crystal	space group	theory	result
intermetallic Ba5SrAu3	P2/m	r²SCAN	Drude plasma frequency 1.97 eV; square root of the mean-square Fermi velocity 3.06 ×10⁵ m/s; ρλ 42.3 ×10⁻¹⁶ Ω m²; minimum plasma frequency 1.59 eV; maximum plasma frequency 2.24 eV; ρλ product along the best axis 35.9 ×10⁻¹⁶ Ω m²
Ca2MgAu4Sn3	P-4m2	r²SCAN	Drude plasma frequency 4.95 eV; square root of the mean-square Fermi velocity 7.44 ×10⁵ m/s; ρλ 16.0 ×10⁻¹⁶ Ω m²; minimum plasma frequency 4.82 eV; maximum plasma frequency 5.21 eV; ρλ product along the best axis 15.8 ×10⁻¹⁶ Ω m²
Pt2B	P63/mmc	r²SCAN	Drude plasma frequency 6.00 eV; square root of the mean-square Fermi velocity 5.39 ×10⁵ m/s; ρλ 8.71 ×10⁻¹⁶ Ω m²; minimum plasma frequency 5.60 eV; maximum plasma frequency 6.18 eV; ρλ product along the best axis 8.10 ×10⁻¹⁶ Ω m²
uranium technetium carbide (UTcC2)	Pnma	r²SCAN	Drude plasma frequency 1.81 eV; square root of the mean-square Fermi velocity 1.81 ×10⁵ m/s; ρλ 30.9 ×10⁻¹⁶ Ω m²; minimum plasma frequency 1.76 eV; maximum plasma frequency 1.83 eV; ρλ product along the best axis 30.1 ×10⁻¹⁶ Ω m²
intermetallic Sr3YIr8	R3m	r²SCAN	Drude plasma frequency 3.07 eV; square root of the mean-square Fermi velocity 3.18 ×10⁵ m/s; ρλ 19.2 ×10⁻¹⁶ Ω m²; minimum plasma frequency 2.73 eV; maximum plasma frequency 3.22 eV; ρλ product along the best axis 17.9 ×10⁻¹⁶ Ω m²
palladium silver boride (Pd3AgB)	Pm-3m	r²SCAN	Drude plasma frequency 2.97 eV; square root of the mean-square Fermi velocity 7.73 ×10⁵ m/s; ρλ 43.5 ×10⁻¹⁶ Ω m²
Y2Mg3Pd4	P-3m1	r²SCAN	Drude plasma frequency 5.15 eV; square root of the mean-square Fermi velocity 6.36 ×10⁵ m/s; ρλ 12.3 ×10⁻¹⁶ Ω m²; minimum plasma frequency 4.83 eV; maximum plasma frequency 5.31 eV; ρλ product along the best axis 11.4 ×10⁻¹⁶ Ω m²
CaCuGa	Imm2	r²SCAN	Drude plasma frequency 4.11 eV; square root of the mean-square Fermi velocity 5.60 ×10⁵ m/s; ρλ 18.4 ×10⁻¹⁶ Ω m²; minimum plasma frequency 3.05 eV; maximum plasma frequency 5.00 eV; ρλ product along the best axis 14.2 ×10⁻¹⁶ Ω m²
intermetallic BaAgZn2	Cmcm	r²SCAN	Drude plasma frequency 3.96 eV; square root of the mean-square Fermi velocity 5.43 ×10⁵ m/s; ρλ 19.1 ×10⁻¹⁶ Ω m²; minimum plasma frequency 2.65 eV; maximum plasma frequency 4.65 eV; ρλ product along the best axis 13.6 ×10⁻¹⁶ Ω m²
intermetallic Ni3Cu	Pnma	r²SCAN	Drude plasma frequency 5.17 eV; square root of the mean-square Fermi velocity 3.38 ×10⁵ m/s; ρλ 9.61 ×10⁻¹⁶ Ω m²; minimum plasma frequency 4.91 eV; maximum plasma frequency 5.33 eV; ρλ product along the best axis 8.94 ×10⁻¹⁶ Ω m²
intermetallic Ba4Pd2Al3	C2/m	r²SCAN	Drude plasma frequency 2.46 eV; square root of the mean-square Fermi velocity 3.44 ×10⁵ m/s; ρλ 32.3 ×10⁻¹⁶ Ω m²; minimum plasma frequency 1.37 eV; maximum plasma frequency 3.71 eV; ρλ product along the best axis 16.2 ×10⁻¹⁶ Ω m²
intermetallic TaMnFeIr	F-43m	r²SCAN	Drude plasma frequency 3.02 eV; square root of the mean-square Fermi velocity 4.09 ×10⁵ m/s; ρλ 24.8 ×10⁻¹⁶ Ω m²; current spin polarisation P 82 %
Nb2La3P2N4	I4/mmm	r²SCAN	Drude plasma frequency 2.39 eV; square root of the mean-square Fermi velocity 4.34 ×10⁵ m/s; ρλ 41.6 ×10⁻¹⁶ Ω m²; minimum plasma frequency 0.59 eV; maximum plasma frequency 2.90 eV; ρλ product along the best axis 29.2 ×10⁻¹⁶ Ω m²
intermetallic EuBe13	Fm-3c	r²SCAN	Drude plasma frequency 2.85 eV; square root of the mean-square Fermi velocity 3.62 ×10⁵ m/s; ρλ 24.9 ×10⁻¹⁶ Ω m²; current spin polarisation P 1 %
PdSb2	Pnnm	r²SCAN	Drude plasma frequency 4.24 eV; square root of the mean-square Fermi velocity 6.17 ×10⁵ m/s; ρλ 18.2 ×10⁻¹⁶ Ω m²; minimum plasma frequency 3.96 eV; maximum plasma frequency 4.66 eV; ρλ product along the best axis 15.7 ×10⁻¹⁶ Ω m²
yttrium tin bismuth selenide (Y6Sn2BiSe3)	C2/m	r2SCAN+rVV10	Drude plasma frequency 3.06 eV; square root of the mean-square Fermi velocity 6.52 ×10⁵ m/s; ρλ 35.1 ×10⁻¹⁶ Ω m²; minimum plasma frequency 2.91 eV; maximum plasma frequency 3.16 eV; ρλ product along the best axis 32.0 ×10⁻¹⁶ Ω m²
intermetallic CaLa3Ru	P1	r²SCAN	Drude plasma frequency 1.56 eV; square root of the mean-square Fermi velocity 1.87 ×10⁵ m/s; ρλ 41.3 ×10⁻¹⁶ Ω m²; minimum plasma frequency 1.35 eV; maximum plasma frequency 1.71 eV; ρλ product along the best axis 34.4 ×10⁻¹⁶ Ω m²
strontium palladium silicide (SrPd6Si6)	Ibam	r²SCAN	Drude plasma frequency 2.95 eV; square root of the mean-square Fermi velocity 4.34 ×10⁵ m/s; ρλ 26.4 ×10⁻¹⁶ Ω m²; minimum plasma frequency 2.69 eV; maximum plasma frequency 3.30 eV; ρλ product along the best axis 23.0 ×10⁻¹⁶ Ω m²
FeTeSe	Pmn21	r²SCAN	Drude plasma frequency 2.14 eV; square root of the mean-square Fermi velocity 3.61 ×10⁵ m/s; ρλ 43.8 ×10⁻¹⁶ Ω m²; minimum plasma frequency 1.75 eV; maximum plasma frequency 2.46 eV; ρλ product along the best axis 34.4 ×10⁻¹⁶ Ω m²
EuIr2	Fd-3m	r²SCAN	Drude plasma frequency 3.65 eV; square root of the mean-square Fermi velocity 2.62 ×10⁵ m/s; ρλ 12.2 ×10⁻¹⁶ Ω m²; current spin polarisation P -31 %
intermetallic Sc2PdZn	P4/mmm	r²SCAN	Drude plasma frequency 5.07 eV; square root of the mean-square Fermi velocity 5.41 ×10⁵ m/s; ρλ 10.8 ×10⁻¹⁶ Ω m²; minimum plasma frequency 4.91 eV; maximum plasma frequency 5.37 eV; ρλ product along the best axis 9.81 ×10⁻¹⁶ Ω m²
intermetallic Sc5Mg2Ni2Cu	P4/mbm	r²SCAN	Drude plasma frequency 2.71 eV; square root of the mean-square Fermi velocity 2.98 ×10⁵ m/s; ρλ 22.2 ×10⁻¹⁶ Ω m²; minimum plasma frequency 2.22 eV; maximum plasma frequency 3.49 eV; ρλ product along the best axis 16.3 ×10⁻¹⁶ Ω m²
intermetallic ScZn2Sn2	Cmcm	r²SCAN	Drude plasma frequency 4.63 eV; square root of the mean-square Fermi velocity 7.77 ×10⁵ m/s; ρλ 19.0 ×10⁻¹⁶ Ω m²; minimum plasma frequency 3.55 eV; maximum plasma frequency 5.26 eV; ρλ product along the best axis 14.9 ×10⁻¹⁶ Ω m²
BaAu11Si	C2/m	r²SCAN	Drude plasma frequency 4.13 eV; square root of the mean-square Fermi velocity 7.14 ×10⁵ m/s; ρλ 21.6 ×10⁻¹⁶ Ω m²; minimum plasma frequency 3.85 eV; maximum plasma frequency 4.35 eV; ρλ product along the best axis 19.7 ×10⁻¹⁶ Ω m²
intermetallic LaAu3	Fm-3m	r²SCAN	Drude plasma frequency 4.80 eV; square root of the mean-square Fermi velocity 9.01 ×10⁵ m/s; ρλ 19.6 ×10⁻¹⁶ Ω m²
Nb6AlSn	Amm2	r²SCAN	Drude plasma frequency 2.84 eV; square root of the mean-square Fermi velocity 3.32 ×10⁵ m/s; ρλ 21.9 ×10⁻¹⁶ Ω m²; minimum plasma frequency 2.25 eV; maximum plasma frequency 3.37 eV; ρλ product along the best axis 16.0 ×10⁻¹⁶ Ω m²
CuAg14Ge	Amm2	r²SCAN	Drude plasma frequency 6.13 eV; square root of the mean-square Fermi velocity 9.10 ×10⁵ m/s; ρλ 13.0 ×10⁻¹⁶ Ω m²; minimum plasma frequency 5.89 eV; maximum plasma frequency 6.35 eV; ρλ product along the best axis 12.4 ×10⁻¹⁶ Ω m²
intermetallic V6FeNi	Pm-3	r²SCAN	Drude plasma frequency 2.79 eV; square root of the mean-square Fermi velocity 2.36 ×10⁵ m/s; ρλ 15.7 ×10⁻¹⁶ Ω m²
intermetallic Lu3Ir2Hg	P4/mmm	r²SCAN	Drude plasma frequency 4.69 eV; square root of the mean-square Fermi velocity 6.25 ×10⁵ m/s; ρλ 15.6 ×10⁻¹⁶ Ω m²; minimum plasma frequency 4.45 eV; maximum plasma frequency 4.81 eV; ρλ product along the best axis 14.8 ×10⁻¹⁶ Ω m²
La2Pd4Zn3Ge	P-4m2	r²SCAN	Drude plasma frequency 3.82 eV; square root of the mean-square Fermi velocity 4.70 ×10⁵ m/s; ρλ 17.0 ×10⁻¹⁶ Ω m²; minimum plasma frequency 2.76 eV; maximum plasma frequency 4.25 eV; ρλ product along the best axis 14.1 ×10⁻¹⁶ Ω m²
intermetallic La3ZnGa	Cmcm	r²SCAN	Drude plasma frequency 2.94 eV; square root of the mean-square Fermi velocity 3.78 ×10⁵ m/s; ρλ 23.0 ×10⁻¹⁶ Ω m²; minimum plasma frequency 1.93 eV; maximum plasma frequency 3.54 eV; ρλ product along the best axis 16.5 ×10⁻¹⁶ Ω m²
intermetallic Fe7Zn	I4/mmm	r²SCAN	Drude plasma frequency 4.90 eV; square root of the mean-square Fermi velocity 4.17 ×10⁵ m/s; ρλ 11.2 ×10⁻¹⁶ Ω m²; minimum plasma frequency 4.84 eV; maximum plasma frequency 4.92 eV; ρλ product along the best axis 10.8 ×10⁻¹⁶ Ω m²